{"formula": "SrYSi4N7", "sg": "P63mc", "xc": "derived from a search for surface states (r2SCAN)", "share of the crystal's semilocal gap that the face keeps [%]": 83}